Computed values

[r2SCAN+rVV10] La5AsS4 [I4/mmm]: calculated density = 5.71 g/cm³, formation energy with respect to competing phases = 7 meV atom⁻¹, cohesive energy = 5.98 eV atom⁻¹, density of states at the Fermi level = 0.46 per eV per atom
[DFT (r2SCAN)] ZnPt2Si2 [C2/m]: calculated density = 10.59 g/cm³, avg. NN distance r_NN = 2.459 Å, cell parameter a = 5.480 Å, unit-cell edge length b = 6.836 Å, c-axis lattice parameter = 4.506 Å, interaxial angle β in the conventional cell = 108.0 °
[r2SCAN+rVV10] KMgPO4·6H2O [Pmn2_1]: calculated density = 1.94 g/cm³
[r2SCAN+U] Ni(BF4)F2 [R-3m]: calculated density = 3.68 g/cm³, formation energy with respect to competing phases = 143 meV atom⁻¹
[DFT (r2SCAN)] ZrGe2 [Fddd]: calculated density = 7.242 g/cm³, avg. NN distance r_NN = 2.731 Å, cell parameter a = 5.276 Å, unit-cell edge length b = 8.991 Å, c-axis lattice parameter = 9.144 Å, average bond length from Zr to its 10 closest atoms = 2.916 Å
[DFT (r2SCAN)] Fe12Co2P7 [P-6]: calculated density = 7.30 g/cm³, formation energy with respect to competing phases = 15 meV atom⁻¹, cohesive energy = 4.59 eV atom⁻¹, density of states at the Fermi level = 0.44 per eV per atom
[r2SCAN+U] Fe6Ti4O15 [P-1]: calculated density = 4.85 g/cm³, formation energy with respect to competing phases = 13 meV atom⁻¹
[hybrid DFT (HSE06)] Li4YLu3Pt4Ge4 [P-43m]: calculated density = 10.66 g/cm³, avg. NN distance r_NN = 2.775 Å, cell parameter a = 6.437 Å, average bond length from Lu to its 8 closest atoms = 2.779 Å, average bond length from Y to its 8 closest atoms = 2.812 Å
[r2SCAN+rVV10] AlBPN [R3m]: calculated density = 3.00 g/cm³, formation energy with respect to competing phases = 186 meV atom⁻¹, cohesive energy = 5.50 eV atom⁻¹
[DFT (PBEsol)] GdCu2Al3 [P6/mmm]: calculated density = 6.174 g/cm³, avg. NN distance r_NN = 2.618 Å, cell parameter a = 5.312 Å, c-axis lattice parameter = 4.021 Å, mean distance between the gadolinium site and the 18 closest atoms = 3.243 Å
[r2SCAN+rVV10] Ba2Cu2Al [R-3m] (remark: elastically unstable): calculated density = 4.67 g/cm³
[r2SCAN+rVV10] a-As7Ge7S43Te43 (remark: a learned potential made the glass): mass density (ρ) = 4.26 g/cm³